Computed values

crystal	symmetry	theory	result
CsIn5S8	#12	r²SCAN	lattice constant a 19.19 angstrom; cell length b 3.890 angstrom; lattice parameter c 9.391 angstrom; conventional unit cell angle β 102.5 degrees
Hf2SnSTe3Se2	#1	r2SCAN+D3(BJ)	density of states within about 0.4 eV of the Fermi energy 0.194 states/eV per atom; shear modulus (VRH average) 13.47 GPa; Young's modulus (Voigt–Reuss–Hill average) 33.43 GPa; highest Γ-point phonon frequency of the simulation cell 316.0 1/cm; Poisson's ratio ν_H in the Hill approximation 0.241
VFeAs2	#31	r²SCAN	shortest Fe–As bond length 2.41 angstrom; shortest V–As bond length 2.41 angstrom
FeNi3Pt4	#139	r²SCAN	μ_0M 0.85 T; spin polarisation P(E_F) -62 %